First-principles data

crystal	space group	case	method	remark	result
InP₀.₉₃₃N₀.₀₆₇	#186	disordered solid solution	r²SCAN+rVV10	-	formation enthalpy -0.31 eV atom⁻¹
Sr₅Al₅Sb	#187	-	r²SCAN	-	Fermi-level density of states g(E_F) in the presence of SOC 0.09 per eV per atom
SrMgAgAu	#160	-	r²SCAN	-	lightness (L*) 86; a* value -2; b* (CIELAB color) 5; C* value in CIELAB color space 5
Fe₁₃Cu₂Si₄	#166	-	r²SCAN	-	volumetric mass density 7.44 g/cm³; E_compound − E_competing phases 38 meV atom⁻¹; cohesive energy (E_coh) 4.72 eV atom⁻¹; density of states at the Fermi level 0.55 per eV per atom
CsDy₂Cl₇	#62	-	r²SCAN+rVV10	4f moments left out	magnetic moment per atom 0.00 μB per atom
EuB₂Se₄	#97	-	r²SCAN	-	magnetic moment on the europium atom 6.91 Bohr magnetons
Hf₃SSe₄Te	#156	-	vdW-DF3-opt1	-	D(E) averaged from about 0.2 eV below to about 0.2 eV above E_F 0.190 states/eV per atom
Sr₂PdPt₃Al₄	#115	-	PBEsol + SOC	-	superconducting gap Δ 0.034 meV; superconducting London penetration depth 57 nm; coherence length 2200 nm; Sommerfeld constant γ including the electron-phonon factor (1 + λ) 17 mJ/(K² mol of formula units); density of states at the Fermi level for both spins 0.50 per eV per atom; unscreened plasma energy ħω_pl 4.1 eV
ScZrRuAg	P4mm	-	r²SCAN	-	V_zz at the Sc nucleus -0.08 ×10²¹ V/m²; η of the EFG at Sc 0.00; Sc quadrupolar coupling constant C_Q (absolute value) 0.445 MHz; Sc NQR frequency ν_NQR (highest line) 0.095 MHz; V_zz at the Zr nucleus 1.23 ×10²¹ V/m²; η of the EFG at Zr 0.00
Ca₃Rh₄Ge₄	#217	-	r²SCAN	-	volume 19.6 Å³/atom
CsLiN2H4S2O6	P-1	electrons	r²SCAN + SOC	-	maximum power factor divided by relaxation time at 300 K 3.0 ×10¹⁰ W/(m K² s); maximum power factor divided by relaxation time at 600 K 8.4 ×10¹⁰ W/(m K² s); maximum power factor divided by relaxation time at 900 K 15 ×10¹⁰ W/(m K² s)
V₅Fe₆Al	#71	-	r²SCAN	-	V_zz at the Al nucleus 0.29 ×10²¹ V/m²; η of the EFG at Al 0.90; Al quadrupolar coupling constant C_Q (absolute value) 1.03 MHz; Al NQR frequency ν_NQR (highest line) 0.278 MHz